Calculated properties

| crystal | space group | case | theory | δIS (Np, rel. to NpAl2) [mm/s] |
|---|---|---|---|---|
| monoclinic Cs3NpCl8 | Cc | neptunium-237 Mössbauer spectra | r2SCAN meta-GGA | -21 |
| monoclinic Tl3YNp2Se6 | C2/m | neptunium-237 Mössbauer spectra | r2SCAN+rVV10 | 22 |
| monoclinic K2ScNpSe4 | P2/m | neptunium-237 Mössbauer spectra | r2SCAN+rVV10 | 21 |
| orthorhombic EuNpN3 | Imma | neptunium-237 Mössbauer spectra | r2SCAN meta-GGA | -58 |